DFT results

[r2SCAN+rVV10 with HSE06 band edges] bismuth oxyselenide (103) with a GST124(0001) overlayer: Ev(film) - Ev(substrate) = 0.74 eV
[r2SCANh] K2PbCl4 [#12], +1.6% (001) biaxial strain: calculated Eg^dir = 4.442 eV
[r2SCAN+rVV10] tin selenide (100) [Pnma] with a nickel monosilicide (111) overlayer (remark: this method failed a lab check: work of separation): interface separation energy = 1.40 J/m^2
[DFT-PBEsol] In2Ga2P3Bi [Cmm2]: lowest ω_opt(Γ) (< 0 if imaginary) = 43.81 1/cm, orientation-averaged phonon thermal conductivity at 300 K = 9.533 W/mK, mean phonon thermal conductivity κph at 300 K, excluding phonon-isotope scattering = 9.615 W/mK